Computed values

Be2MgN2 (space group #164)
functional: PBEsol, harmonic
ratio of the lowest phonon gap's upper edge to its lower (1 if there is no gap) by PBEsol: 1
zero-point energy by PBEsol: 102.8 meV per atom
vibrational entropy at 298 K by PBEsol: 43.5 J/(mol K)
harmonic heat capacity at 298 K by PBEsol: 72.0 J/(mol K)

Ga3InSb4 (space group #215)
functional: PET-OMAD-S (machine-learned potential)
mean linear thermal expansion coefficient at 300 K: 6.224 10⁻⁶/K
mean Grüneisen parameter at 300 K: 0.662
heat capacity at constant pressure at 300 K: 192.24 J/(mol K)
entropy at 298.15 K: 325.20 J/(mol K)